At the r2SCAN level, the (100) surface of Hf3GeO8 (space group P-43m) (ending in 2 O over 2 Hf and, on the other side, ending in 2 O over HfGe) shows a mean surface energy of 1.61 J/m², a filled surface states above valence top of 0.47 eV, an empty surface states below conduction bottom of 0.60 eV and a mean tensile surface stress averaged over directions of 5.7 N/m.
According to r2SCAN, Rb4Nd3ErO8 (space group R-3m) has a volume of 18.3 Å³ per atom.
According to r2SCAN+U, Cl18 K2 Mn1 Nb6 (space group R-3, #148) has a site moments (Mn) of 4.55 μB.
According to r2SCAN, Cd1 Mg14 O16 Zn1 (space group P4/mmm, #123) has an electron Frohlich coupling of 1.74, an electron polaron binding of 145 meV, an electron polaron mass of 0.49 m_e, a hole Frohlich coupling of 4.02, a hole polaron binding of 347 meV and a mean longitudinal polar phonon of 81 meV.
According to r2SCAN, Nb4Co2C (space group Fd-3m) has a plasma frequency of 1.85 eV, a rms Fermi velocity of 1.60 ×10⁵ m/s, a resistivity times mean free path of 26.6 ×10⁻¹⁶ Ω m² and a spin polarisation of current of 32 %.
According to r2SCAN, YNiGe (space group Pnma) has a mean interband ε2 from 800 to 2500 nm of 18.
At the r2SCAN level, Rh5 Ta4 (space group I4/mmm, #139) shows a formation energy of -0.53 eV per atom.
At the r2SCAN level, Ni1 O5 Ti2 (space group Cmcm, #63) shows a bulk modulus of 187 GPa.
According to r2SCAN, Fe2Co (space group I4/mmm) has a volume of 11.5 Å³ per atom.
According to r2SCAN, N7 Pa3 Pu1 (space group Cmcm, #63) has a nearest neighbours (Pu–N) of 2.14 Å and a nearest neighbours (Pa–N) of 2.24 Å.
At the r2SCAN+rVV10 level, the Bi1 Cu1 O2 (010) surface (space group P21/m, #11) (terminated by Bi1 Cu1 O2 over Bi1 Cu1 O2, from the bulk band edges) shows a surface ionization energy of 4.68 eV.
According to rSCAN, a neutral O interstitial in MgPbSn4Se6 (space group P2/m) (24-atom cell, from the pure elements) (remark: doubtful: it includes the strain energy of another functional's geometry) has a formation energy of -1.08 eV.